First-principles data

Q: What does r2SCAN give for SrCoNiAs$_{2}$ in I$\bar{4}$m2?
A: The E above hull is 0.0 meV per atom, the cohesive energy E$_{c}$ is 4.06 eV/atom, the DOS at the Fermi level is 0.52 per eV per atom, the γ$_{band}$ is 6.05 mJ/(mol K²) and the mass per unit volume is 6.45 g cm⁻³.

Q: What does PBEsol give for LaO in Fm$\bar{3}$m?
A: The isotropically averaged linear thermal expansion coefficient (TEC) at room temperature is 9.614 ppm/°C, the Grüneisen parameter at room temperature is 1.785, the C$_{P}$(T = 300 K) is 46.12 J/(mol K) and the S_298.15 is 56.58 J/(mol K).

Task: estimate the r2SCAN result for Ca$_{4}$N$_{2}$S in Cmcm.
Answer: vibrational entropy at 50 K 8.4 J/(mol K), vibrational entropy at 100 K 41.3 J/(mol K), vibrational entropy at 200 K 115.5 J/(mol K), vibrational entropy at 298 K 172.9 J/(mol K), vibrational entropy at 600 K 286.3 J/(mol K) and vibrational entropy at 1000 K 373.8 J/(mol K)

Task: estimate the PBEsol+DMFT result for ordered Hf$_{0.5}$Ti$_{0.5}$As$_{0.5}$P$_{0.5}$ in P6$_{3}$mc.
Answer: Sommerfeld coefficient 1.676 mJ/(mol K²)

Task: estimate the r2SCAN result for Cu2AuAl in P4/mmm.
Answer: E above hull 23 meV per atom, cohesive energy E$_{c}$ 3.92 eV/atom, DOS at the Fermi level 0.28 per eV per atom, γ$_{band}$ 2.68 mJ/(mol K²), mass per unit volume 10.66 g cm⁻³ and E$_{form}$ (SOC) -0.238 eV/atom

Task: estimate the r2SCAN+rVV10 result for amorphous Y93Hf7 oxide (remark: a learned potential made the glass).
Answer: vibrational entropy (300 K) 2.59 k_B per atom and energy of zero-point motion 58.8 meV per atom

Task: estimate the PBEsol+DMFT result for RuNiAu$_{2}$ in P4mm.
Answer: Sommerfeld coefficient 14.492 mJ/(mol K²)

Task: estimate the r2SCAN result for Sc4Rh2Zn in R-3m.
Answer: E above hull 62 meV per atom, cohesive energy E$_{c}$ 4.74 eV/atom, DOS at the Fermi level 0.69 per eV per atom, γ$_{band}$ 11.41 mJ/(mol K²) and mass per unit volume 5.62 g cm⁻³

Q: What does r2SCAN give for ordered ScRh$_{2}$In$_{0.5}$Al$_{0.5}$ in P4/mmm?
A: The E above hull is 7 meV per atom, the cohesive energy E$_{c}$ is 5.51 eV/atom, the DOS at the Fermi level is 0.15 per eV per atom, the γ$_{band}$ is 1.44 mJ/(mol K²) and the mass per unit volume is 8.58 g cm⁻³.

Q: What does r2SCAN+rVV10 give for amorphous Si$_{36.1}$Ba$_{4}$O$_{26.9}$N$_{32.9}$ (remark: a learned potential made the glass)?
A: The vibrational entropy (300 K) is 1.56 k_B per atom and the energy of zero-point motion is 104 meV per atom.

Q: What does r2SCAN+rVV10 give for K$_{2}$SrCeSe$_{4}$ in P2/m?
A: The molar heat capacity at constant volume at 50 K is 86.4 J/(mol K), the molar heat capacity at constant volume at 100 K is 155.2 J/(mol K), the molar heat capacity at constant volume at 200 K is 186.4 J/(mol K), the molar heat capacity at constant volume at 298 K is 193.6 J/(mol K), the molar heat capacity at constant volume at 600 K is 198.4 J/(mol K) and the molar heat capacity at constant volume at 1000 K is 199.2 J/(mol K).

Task: estimate the a learned potential, harmonic, at constant volume, without any electrons' part, on a structure that the potential relaxed and DFT didn't result for Hg$_{3}$Cd$_{8}$MnTe$_{12}$ in P1 (element: Mn).
Answer: lattice specific heat C$_{v}$ at 298 K (harmonic phonons, ML potential) 583 J/(mol K)

Task: estimate the r2SCAN result for Na$_{4}$IrO$_{4}$ in I4/m.
Answer: vibrational entropy at 50 K 14.4 J/(mol K), vibrational entropy at 100 K 54.9 J/(mol K), vibrational entropy at 200 K 141.3 J/(mol K), vibrational entropy at 298 K 209.7 J/(mol K), vibrational entropy at 600 K 351.0 J/(mol K) and vibrational entropy at 1000 K 461.7 J/(mol K)

Q: What does r2SCAN, harmonic give for Ba$_{2}$As$_{7}$Br in P2$_{1}$/m?
A: The ω$_{upper}$/ω$_{lower}$ of the lowest phonon gap (r2SCAN, 1 if none) is 1.07, the vibrational zero-point energy at the r²SCAN level is 24.3 meV per atom and the r2SCAN phonon entropy S$_{ph}$(298 K) is 426 J/(mol K).

Q: What does r2SCAN+DMFT at 600 K with a fixed double counting give for Co$_{3}$NiAlSi$_{3}$ in P1 (double counting: fixed, bands: r2scan, kelvin: 600)?
A: The magnetic-ion contribution to the states at the poorer edge of the DMFT gap (0 if there is no gap or a wide band sets it) is 0.00 % and the electronic heat capacity coefficient by DMFT is 4.8 mJ/(mol K²).

Task: estimate the r2SCAN result for SrLa$_{2}$Ru in P$\bar{3}$m1.
Answer: E above hull 64 meV per atom, cohesive energy E$_{c}$ 4.16 eV/atom, DOS at the Fermi level 0.65 per eV per atom, γ$_{band}$ 6.16 mJ/(mol K²) and mass per unit volume 5.10 g cm⁻³